{"compound": "AgCuGa2O4", "space_group": "P-6m2, hexagonal", "system": "CB electrons", "method": "r2SCAN with spin–orbit coupling", "remark": "The undoped crystal's own electrons and holes change the coefficient by 10 μV/K or more up to 10¹⁸ per cm³ at 600 K and up to 10¹⁹ at 900 K, and the second set's often at heavier doping and lower temperature too. Those values hang on the gap, and on giving electrons and holes the same relaxation time. r2SCAN usually makes a gap too narrow. HSE06 gives these bands a gap of 1.64 eV", "maximum power factor per unit relaxation time (PF/τ) at 300 K [×10¹⁰ W/(m K² s)]": 2.9, "maximum power factor per unit relaxation time (PF/τ) at 600 K [×10¹⁰ W/(m K² s)]": 7.7, "maximum power factor per unit relaxation time (PF/τ) at 900 K [×10¹⁰ W/(m K² s)]": 12}
{"compound": "Mg14CoFeO16", "space_group": "Pmmm, orthorhombic", "method": "r2SCAN+U", "E above hull [meV atom⁻¹]": 10, "mass density [g cm⁻³]": 3.93}
{"compound": "YPt2B", "space_group": "P6_222, hexagonal", "method": "r2SCAN meta-GGA", "principal EFG component Vzz at the Y site [×10²¹ V/m²]": -4.61, "Y-site field-gradient asymmetry parameter": 0.60, "principal EFG component Vzz at the B site [×10²¹ V/m²]": 1.05, "B-site field-gradient asymmetry parameter": 0.28, "B NQCC (absolute value) [MHz]": 1.03, "B NQR frequency ν_NQR (highest line) [MHz]": 0.524}
{"compound": "Cd2GeP4", "space_group": "Pnma, orthorhombic", "system": "carbon-on-phosphorus substitution (CP), defect on 8d at 0.04, 0.52, 0.67, under the growth conditions where it forms most easily", "method": "r2SCAN with HSE06 band edges", "formation energy in the 0 charge state with the Fermi level at the valence band maximum [eV]": 2.67, "formation energy in the -1 charge state with the Fermi level at the valence band maximum [eV]": 2.71}
{"compound": "barium chromate(V)", "space_group": "R-3m, rhombohedral", "method": "r2SCAN+rVV10", "cohesive energy (Ec) [eV/atom]": 5.63}
{"compound": "NbNi2Te3", "space_group": "P2_1/m, monoclinic", "method": "Meep, on r2SCAN+rVV10", "wire grid polarizer contrast ratio at 365 nm [dB]": 24.0, "wire-grid transmission for the passed polarisation at 365 nm [%]": 65}
{"compound": "CuVO4", "space_group": "Imma, orthorhombic", "system": "300 K", "method": "r2SCAN+rVV10", "cubic force at classical thermal amplitudes (% of harmonic)": 15, "4ph percentage of the scattering rate of heat-carrying modes": 18, "percent of lattice heat conduction due to interband phonon tunneling": 8}
{"compound": "Zn2NCl", "space_group": "Pna21", "system": "(210) surface", "method": "r2SCAN meta-GGA", "E_surf [J/m^2]": 0.76}
{"compound": "YTcSi", "space_group": "P4/nmm, tetragonal", "method": "Meep, on r2SCAN", "wire grid polarizer contrast ratio at 365 nm [dB]": 27.6, "wire-grid transmission for the passed polarisation at 365 nm [%]": 66}
{"compound": "YNi3Be2", "space_group": "P6/mmm, hexagonal", "method": "r2SCAN meta-GGA", "absorption cross section per unit volume of a small sphere in water from 400 to 700 nm [μm²/μm³]": 23, "absorption cross section per unit volume of a small sphere in water from 700 to 1350 nm [μm²/μm³]": 3.6}
{"compound": "Na4Bi3VSe8", "space_group": "R-3m", "method": "r2SCAN+rVV10", "μ_0M_s [T]": 0.058}
{"compound": "Hf6In2N", "space_group": "Fm-3m, cubic", "method": "r2SCAN meta-GGA", "unscreened intraband plasma energy [eV]": 2.14, "energy of the lowest plasmon mode [eV]": 14.88, "solar absorptance αs (opaque) [%]": 45, "visible light transmittance of a 10 nm film [%]": 27, "absorptive part ε2 of the interband dielectric function averaged from 800 to 2500 nm": 41}
{"compound": "Heusler LuNi2Sn (100)", "system": "terminated by 2 Ni over LuSn", "method": "r2SCAN meta-GGA", "WF [eV]": 4.40}
{"compound": "Ca2SnTe3", "space_group": "Immm", "method": "HSE06 with spin–orbit coupling", "undoped thermopower at 900 K with ∇T along a [μV/K]": -219, "Seebeck tensor component Sbb at 900 K without doping [μV/K]": -326, "intrinsic Scc(900 K) [μV/K]": 353}
{"compound": "Mg3NiPd2In3", "space_group": "P-62m, hexagonal", "method": "r2SCAN meta-GGA", "real part of the dielectric function at 633 nm": -13, "imaginary part of the dielectric function at 633 nm": 15}
{"compound": "InAtBr2", "space_group": "C2/m, monoclinic", "method": "r2SCAN+rVV10", "density of states effective mass of holes [m_0]": 1.5, "effective density of states in the valence band at 300 K [per cm³]": 4.6e+19, "ΔE(VB1–VB2) [eV]": 0.07}
{"compound": "ZrTa2Se6", "space_group": "P-31m", "method": "r2SCAN+D4", "sliding energy barrier [meV Å⁻²]": 2.04, "sliding energy barrier (higher value if there are two interlayer gaps) [meV Å⁻²]": 2.04}
{"compound": "LaNiCuGa2", "space_group": "P4/nmm", "method": "r2SCAN meta-GGA", "absorption cross section per unit volume of a small sphere in water from 400 to 700 nm [μm²/μm³]": 23, "absorption cross section per unit volume of a small sphere in water from 700 to 1350 nm [μm²/μm³]": 5.9}
{"compound": "CsTmS2", "space_group": "R-3m, rhombohedral", "system": "hydrogen in an interstitial position (H_i), in the growth limit that most favours this defect", "method": "r2SCAN+rVV10 with HSE06 band edges", "formation energy (EF = Eg/2) [eV]": 1.59}
{"compound": "Ta9Ir8AuGa2Ge7", "space_group": "P3m1", "method": "r2SCAN meta-GGA", "incompressibility [GPa]": 207}
{"compound": "BiInSe2", "space_group": "R3m", "system": "electrons", "method": "r2SCAN with spin–orbit coupling", "remark": "The undoped crystal's own electrons and holes change the coefficient by 10 μV/K or more up to 10¹⁸ per cm³ at 300 K, up to 10¹⁹ at 600 K and up to 10²⁰ at 900 K, and the second set's often at heavier doping and lower temperature too. Those values, of which some even have their sign reversed, hang on the gap, and on giving electrons and holes the same relaxation time. r2SCAN usually makes a gap too narrow. HSE06 gives these bands a gap of 0.20 eV", "thermoelectric power at 900 K and a carrier density of 1e+18 cm⁻³ [μV/K]": 24, "thermoelectric power at 900 K and a carrier density of 1e+19 cm⁻³ [μV/K]": -53, "thermoelectric power at 900 K and a carrier density of 1e+20 cm⁻³ [μV/K]": -205, "thermoelectric power at 900 K and a carrier density of 1e+21 cm⁻³ [μV/K]": -102}
{"compound": "AgCuCdSiTe4", "space_group": "I-4", "system": "self-trapped electron", "method": "r2SCAN+rVV10", "remark": "no self-trapped carrier was found", "self-trapping energy [eV]": 0.00}
{"compound": "Ba3TiO5", "space_group": "I4/mcm, tetragonal", "system": "CB electrons", "method": "r2SCAN with spin–orbit coupling", "maximum power factor per unit relaxation time (PF/τ) at 300 K [×10¹⁰ W/(m K² s)]": 14, "maximum power factor per unit relaxation time (PF/τ) at 600 K [×10¹⁰ W/(m K² s)]": 29, "maximum power factor per unit relaxation time (PF/τ) at 900 K [×10¹⁰ W/(m K² s)]": 35}
{"compound": "YAgF4", "space_group": "I4_1/amd, tetragonal", "method": "r2SCAN meta-GGA", "Pugh ratio (K/G)": 3.23, "vl [km/s]": 4.94, "transverse speed of sound [km/s]": 2.31, "average sound speed v_avg [km/s]": 2.60, "characteristic Debye temperature Θ [K]": 321, "minimum phonon thermal conductivity [W/m·K]": 0.91}